Computed values

[HISS] chalcopyrite CuAlS2 [I-42d], +2% uniaxial strain along [001]: calculated minimum direct energy gap = 3.775 eV; vs measured: unstrained CuAlS2 (chalcopyrite, I-42d): band gap = 3.49 eV
[PBEsol] chalcopyrite CdSiAs2 [I-42d]: bulk modulus B = 67 GPa
[HSE06 with spin–orbit coupling] ordered Hg0.25Cd0.75Te [I-42m]: conductivity-to-relaxation-time ratio (undoped, a direction, 600 K) = 0.00070 ×10¹⁸ per Ω m s, conductivity-to-relaxation-time ratio (undoped, a direction, 900 K) = 0.021 ×10¹⁸ per Ω m s, intrinsic σ/τ along c at 600 K = 0.00069 ×10¹⁸ per Ω m s, intrinsic σ/τ along c at 900 K = 0.020 ×10¹⁸ per Ω m s
[r²SCAN] HfZr3Pd12 [P4/mmm]: density of electronic states at εF = 0.25 per eV per atom
[r²SCAN shifted to the HSE06 gap with spin–orbit coupling] AgBi2S3F [P21/m]: static index of refraction (electronic only) = 3.31, high-frequency dielectric constant ε∞ = 10.9, refractive index at 589 nm = 4.32, zero-frequency electronic birefringence Δn(0) = 0.573, optical anisotropy Δn (589 nm) = 1.404, optical absorption edge at 1 μm⁻¹ (direct transitions only) = 1.68 eV
[DD-r²SCANH] La2Si2O7 [C2/m]: calculated energy band gap = 7.67 eV
[r²SCAN] YNi2Al2 [I4/mmm]: volume per atom = 16.1 Å³ per atom
[r²SCAN with HSE06 band edges] KNaS [Pnma], S_i center, in the growth that favours it most (remark: further charges may be stable): formation energy (charge +1, Fermi level at VBM) = 1.06 eV, formation energy (charge 0, Fermi level at VBM) = 0.93 eV, formation energy (charge -1, Fermi level at VBM) = 3.87 eV, formation energy (charge -2, Fermi level at VBM) = 7.62 eV
[r²SCAN] Pd9InAl2 [P4/mmm]: lightness in the CIE L*a*b* color space = 85, CIELAB a* = -3, b* = 3, C* (CIELAB color) = 5
[r²SCAN] Ba2BiRuO6 [P63/mmc]: me* (∥ ab) = 6.2 m₀
[HSE06 with spin–orbit coupling] BiSe2 [C2/m]: Seebeck coefficient along the maximum-conductivity direction at zero doping and T = 600 K = -153 uV/K, Seebeck coefficient along the maximum-conductivity direction at zero doping and T = 900 K = -140 uV/K, zero-doping Seebeck coefficient at 600 K in the second most conductive principal direction = -476 uV/K, zero-doping Seebeck coefficient at 900 K in the second most conductive principal direction = -355 uV/K, undoped Seebeck coefficient along the third-best conducting direction at 600 K = -338 uV/K, undoped Seebeck coefficient along the third-best conducting direction at 900 K = -14 uV/K
[B3PW91] Bi2Si3O9 [P63/m], +1.5% biaxial strain in the (10-10) plane: calculated minimum direct energy gap = 5.429 eV